DFT results

r²SCAN gives Ba2Sr8Mg (space group C2/m, No. 12) a rms Fermi velocity of 2.64 ×10⁵ m/s and a highest plasma frequency of 1.54 eV.